Simulation summary

- Ni$_{4}$SiGe$_{3}$ (space group Pm, no. 6): r2SCAN meta-GGA unit-cell volume (8 atoms) 103.5 Å³
- IrPO$_{4}$ (space group Cmcm, no. 63): r2SCAN+rVV10 unit cell volume (Z = 4) 258.5 Å³
- Ag$_{3}$SO$_{4}$F (space group P-43m, no. 215): r2SCAN+D4 conventional cell volume 122.9 Å³, number of atoms in the cell 9
- SnZrBa$_{2}$O$_{6}$ (space group Fm-3m, no. 225): MACE-MPA-0 (machine-learned potential) unit cell volume 600.0 Å³, number of atoms in the cell 40, volume per atom 15.00 Å³